First-principles data

Task: estimate the MS-B86bl result for GaAl3P2Sb2 (P-4m2) (+1% uniaxial strain along [001]).
Answer: mean atomic volume 25.0 Å3/atom

Task: estimate the r²SCAN result for Co3Ni (Cmmm).
Answer: free-carrier plasma energy without interband screening 7.17 eV, unscreened plasma energy (minimum over polarisation directions) 6.93 eV, position of the lowest plasmon resonance 11.94 eV, quasi-static Q_LSPR (−ε1/ε2) at 633 nm 0.52, percentage of solar radiation absorbed by an opaque slab 28 % and visible transmittance T_vis at a film thickness of 10 nm 22 %

Q: What does r²SCAN give for Sr3Ag3Au2 (Cmcm)?
A: The PDOS(EF) of strontium 4d orbitals per eV per atom of Sr is 0.48, the PDOS(EF) of silver 4d orbitals per eV per atom of Ag is 0.026 and the PDOS(EF) of gold 5d orbitals per eV per atom of Au is 0.043.

Task: estimate the r²SCAN result for SnGa2Ca2 (#65).
Answer: enthalpy of formation -0.56 eV atom⁻¹

Task: estimate the r²SCAN result for the (100) surface of ZrRhP (Pnma) (ending in Zr over Rh).
Answer: work function Φ 3.01 eV

Task: estimate the PET-OMAD-S (machine-learned potential) result for Al3GaPN3 (#6) (remark: without LO-TO splitting).
Answer: ω_max(Γ) 684 cm-1

Q: What does r²SCAN give for La2NiPd3Sb4 (P-4m2)?
A: The La 5d orbital occupancy per atom is 2.1, the La 5d-band center vs. EF (occupied states) is -2.47 eV, the La 4f orbital occupancy per atom is 0.2, the La 4f-band center vs. EF (occupied states) is -1.70 eV, the Ni 3d orbital occupancy per atom is 9.0 and the Ni 3d-band center vs. EF (occupied states) is -1.50 eV.

Task: estimate the PET-OMAD-S (machine-learned potential) result for ordered Hg0.2Zn0.8S0.4Te0.6 (#8).
Answer: bulk elastic modulus 54 GPa

Task: estimate the r²SCAN result for the (112) surface of Pd5AuGe (P4/mmm) (ending in 2 Pd over PdAuGe).
Answer: E_surf 1.34 J/m²

Task: estimate the r2SCAN+D3(BJ) result for Cs2Li2HfSe4 (C222).
Answer: theoretical maximum gap around the Fermi energy 3.050 eV and theoretical E_LUMO − E_HOMO 3.050 eV

Task: estimate the r²SCAN result for SrMgAg2Zn2 (P-3m1).
Answer: interband ε2 at 0.5 eV 33, interband ε2 at 0.75 eV 19, interband ε2 at 1 eV 22, interband ε2 at 1.25 eV 24, interband ε2 at 1.5 eV 14 and interband ε2 at 2 eV 9.2

Task: estimate the r²SCAN result for AlIr5Sc2B2 (#127).
Answer: Re(ε) at 633 nm 13 and ε2 at 633 nm 20

Q: What does r²SCAN give for In3Rh2Ti3 (#189)?
A: The R(450 nm) is 52 %, the R(550 nm) is 54 %, the R(633 nm) is 53 % and the R(650 nm) is 55 %.

Q: What does r2SCAN+rVV10 give for ordered Rb0.5Li0.5BeBr3 (#148)?
A: The enthalpy of formation is -1.39 eV atom⁻¹.

Q: What does r²SCAN give for RuV3Ti2 (#166)?
A: The interband ε2 at 0.5 eV is 70, the interband ε2 at 0.75 eV is 63, the interband ε2 at 1 eV is 47, the interband ε2 at 1.25 eV is 48, the interband ε2 at 1.5 eV is 52 and the interband ε2 at 2 eV is 32.

Task: estimate the PBEsol+DMFT result for Mn2SbBi (#166) (cell parameters taken from Sc2SbBi).
Answer: largest local d moment surviving at long times in the paramagnet 3.882 μ_B and max. instantaneous d moment 3.969 μ_B

Task: estimate the r2SCAN+rVV10 result for Si18.3P7.7Al7.3O66.7 glass (remark: a learned potential made the glass).
Answer: specific mass 2.27 g/cc

Q: What does r²SCAN give for Os4Ho5Ge10 (#127)?
A: The Os–Ge nearest-neighbor distance is 2.44 Å and the Ho–Ge nearest-neighbor distance is 2.88 Å.

Task: estimate the r²SCAN result for alpha-diboron trioxide (#152).
Answer: net magnetization 0.00 μB per atom

Task: estimate the SCAN result for ScLuCl4Br2 (#5).
Answer: theoretical VBM–CBM gap 3.89 eV

Q: What does r²SCAN give for the (001) surface plane of SnTi2 (#63) (11.1 Å thick film)?
A: The work function Φ is 4.19 eV.

Task: estimate the r²SCAN result for Ag6MgSc5 (#71).
Answer: absorption cross section per unit volume of a small sphere in water from 400 to 700 nm 29 μm²/μm³ and absorption cross section per unit volume of a small sphere in water from 700 to 1350 nm 9.1 μm²/μm³

Task: estimate the MACE-MPA-0 (machine-learned potential) result for Hg2Au2La (#139).
Answer: mean atomic volume 24.9 Å3/atom

Task: estimate the r2SCAN shifted to the HSE06 gap result for CuBiLiO3 (#2).
Answer: long-wavelength refractive index 2.20, optical permittivity ε_opt 4.84, n at 589 nm 2.32, long-wavelength birefringence 0.476, birefringence value (Δn) at λ = 589 nm 0.637 and Abbe number Vd 12